Computed values

compound, space group, system, method, remark, intragrain lattice thermal conductivity along a for a grain size of 100 nm [W m-1 K-1], b-axis κ_ph within one 100 nm crystallite [W m-1 K-1], grain-interior phonon thermal conductivity parallel to c at 100 nm grain size [W m-1 K-1]
Hf7Sr2O16, R-3, at T = 600 K, r²SCAN, -, 2.6, 2.6, 2.7
TbAsSe, Pnma, at 600 K, r²SCAN, "metallic, and in good metals electrons carry most of the heat; the lattice part leaves out scattering by electrons, so may be too high", 1.2, 3.2, 2.8
Be2MgSe3, Cc, at T = 300 K, r²SCAN, -, 9.0, 8.3, 9.0
Bi2GdO4Br, P4/mmm, at T = 300 K, r²SCAN, -, 6.6, 6.6, 0.77
AlAsO4, Cmmm, at 600 K, r²SCAN, -, 14, 7.4, 22
RuY3O7, Amm2, at T = 300 K, r²SCAN, -, 2.5, 1.7, 1.6
Ga2ZnSe4, P-42m, at T = 600 K, r²SCAN, -, 3.5, 3.5, 2.4
Ta2MnS6, C2/m, at T = 300 K, r²SCAN+rVV10, -, 1.0, 16, 4.3
InCuSrTe3, P2_1/m, at T = 300 K, r²SCAN+rVV10, -, 0.66, 1.2, 0.60
TiOF2, C222_1, at T = 300 K, r²SCAN+rVV10, -, 3.8, 2.0, 5.4
La2NHTe, I-4m2, at T = 300 K, r²SCAN, -, 5.1, 5.1, 1.8
Bi4Mg5Ca, P-3m1, at T = 300 K, r²SCAN+rVV10, -, 1.1, 1.1, 0.91
Bi2Ca4Te, I-42d, at T = 600 K, r²SCAN+rVV10, -, 0.65, 0.65, 0.68
shirokshinite (Mg2NaKSi4O10F2), -, at T = 600 K, r²SCAN, -, 5.5, 5.7, 0.86
InCl3, C2/m, at 300 K, r²SCAN+rVV10, -, 2.3, 2.2, 0.79
SrCa2Sb2, P-3m1, at 300 K, r²SCAN+rVV10, -, 2.0, 2.0, 2.4
Ba2HBr2F, P-4m2, at T = 300 K, r²SCAN+rVV10, -, 2.9, 2.9, 2.0
Fe3B7O14, Cc, at T = 300 K, r²SCAN+U, -, 5.9, 5.8, 5.7
MnLaBa2Se5, Cmc2_1, at T = 300 K, r²SCAN+rVV10, -, 1.7, 0.40, 0.61